Ta3S2 (I4/mmm) by rVV10 => bulk modulus 79 GPa
SiSe2(010) [Ibam]/GaAs(110) [F-43m] by r2SCAN+rVV10 => work of separation 0.162 J/m², shortest distance across 3.54 Å, interface dipole -0.0825 eV
RbTaOBr4 (C2) by HSE06+D3(BJ) => bulk modulus 21 GPa
Tl(0001)–Al-terminated Ta2AlC(0001) (211 MAX type) interface by r2SCAN+rVV10 => work of separation 1.50 J/m², work of adhesion (at most twice the metal's surface energy) 0.94 J/m², contact angle 0 degrees, spacing 2.57 Å
CsDyZnSe3 (Cmcm), at 300 K by r2SCAN+rVV10 => frequency below which heat is carried (50%) 40 cm-1, frequency below which heat is carried (90%) 104 cm-1
BaGa2Si2O8 (C2/c), K_Ba, Δμ at the growth limit of lowest defect ΔHf by r2SCAN with HSE06 band edges (remark: further charges may be stable) => formation energy with Fermi level at valence band top (charge 0) 1.83 eV, formation energy with Fermi level at valence band top (charge -1) 3.42 eV
ferroelectric orthorhombic zirconium dioxide, Co_Zr by r2SCAN with HSE06 band edges => transition level above valence band (+2/+1) 0.89 eV, transition level below conduction band (+2/+1) 4.61 eV, transition level above valence band (+1/0) 1.19 eV, transition level below conduction band (+1/0) 4.30 eV
Cd(0001)–Al2O3(01−12) (corundum structure) interface by r2SCAN+rVV10 with HSE06 band edges => electron barrier 3.55 eV
fluorite CdF2 (Fm-3m) by HSE06 => theoretical band gap 5.14 eV; vs measured: band gap = 8.0 eV (cubic fluorite)
Sc4ZrCo (C2/m) by r2SCAN => elastic constant (C46) -6.2 GPa
BaPTe3 (P21/c) by r2SCAN + spin-orbit coupling => valence spin splitting 0.00 meV, valence spin splitting coefficient α 0.00 eV Å, conduction spin splitting 0.00 meV, conduction spin splitting coefficient α 0.00 eV Å
ScRh3(100) [Pm-3m]/NdN(100) [Fm-3m] by r2SCAN+rVV10 with HSE06 band edges (remark: this method failed a lab check: a barrier's change between two metals on one substrate; 4f levels left out) => electron barrier -0.14 eV, hole barrier 0.63 eV
BaSr4N2Te2 (C2/m) by r2SCAN => density 4.484 g/cm³, mean distance to the nearest neighbour 2.616 Å, lattice constant a 14.46 Å, lattice constant b 5.444 Å, lattice constant c 7.760 Å, β of the conventional cell 110.7 °
Mg30NiFeO32 (P4/mmm), at 300 K by r2SCAN+U => frequency below which heat is carried in 100 nm grains (50%) 168 cm-1, frequency below which heat is carried in 100 nm grains (90%) 401 cm-1
La3Ga4Cl (I4/mcm), holes in the valence band by r2SCAN + spin-orbit coupling (remark: The undoped crystal's own electrons and holes change the coefficient by 10 μV/K or more up to 10²¹ per cm³ at 300 K, up to 10²¹ at 600 K and up to 10²¹ at 900 K, and the second set's often at heavier doping and lower temperature too. Those values, of which some even have their sign reversed, hang on the overlap, and on giving electrons and holes the same relaxation time. r2SCAN can close a real gap. HSE06 gives these bands no gap) => Seebeck coefficient at 600 K (doping 1e+18 per cm³) -2 μV/K, Seebeck coefficient at 600 K (doping 1e+19 per cm³) -2 μV/K, Seebeck coefficient at 600 K (doping 1e+20 per cm³) -2 μV/K, Seebeck coefficient at 600 K (doping 1e+21 per cm³) -3 μV/K
C10H8CdCl2N2 (Pban) by r2SCAN+rVV10 => mean Bader basin volume (N) 13.6 Å³, mean Bader basin volume (H) 6.1 Å³, mean Bader basin volume (Cd) 15.3 Å³, mean Bader basin volume (C) 10.7 Å³, mean Bader basin volume (Cl) 30.6 Å³